First-principles data

## monoclinic lithium gallium sulfide (space group C2)
PBE+D3(BJ) results
unit-cell volume: 149.5 Å³
number of atoms in the cell: 8
volume per atom: 18.68 Å³

## In4ScSbAs5N (space group P3m1)
DFT-r2SCAN results
unit-cell volume: 326.7 Å³
number of atoms in the cell: 12
volume per atom: 27.23 Å³

## orthorhombic YRuSi3 (space group Cmmm)
DFT-r2SCAN results
unit-cell volume (20 atoms): 358.4 Å³
volume per atom: 17.92 Å³

## orthorhombic Ag3Zn3Pb2 (space group Pmm2)
DFT-PBE results
unit-cell volume: 167.5 Å³
number of atoms in the cell: 8

## monoclinic TaNF (space group C2/m)
DFT-r2SCAN results
unit-cell volume (48 atoms): 653.8 Å³

## orthorhombic WMoSi4 (space group Cmmm)
DFT-PBE results
unit-cell volume: 163.6 Å³
number of atoms in the cell: 12
volume per atom: 13.64 Å³

## MoW2VS8 (space group Pmm2)
PBE+D3(BJ) results
unit-cell volume (12 atoms): 204.9 Å³

## cubic V3Co (space group Pm-3n)
DFT-r2SCAN results
unit-cell volume: 98.32 Å³
number of formula units Z: 2
volume per atom: 12.29 Å³

## monoclinic Ba2La2Si3Ge (space group Cm)
DFT-r2SCAN results
unit-cell volume: 471.9 Å³
number of formula units Z: 2

## orthorhombic InGaNSb (space group Pmc21)
PET-OMAD-S (machine-learned potential) results
unit-cell volume (Z = 2): 167.3 Å³

## Rb3(OH)3·2H2O (space group P1)
r2SCAN+rVV10 results
unit-cell volume (Z = 1): 181.8 Å³

## InGaAl2As2Sb2 (space group P2)
DFT-HSE06 results
unit-cell volume: 218.3 Å³
number of atoms in the cell: 8
volume per atom: 27.29 Å³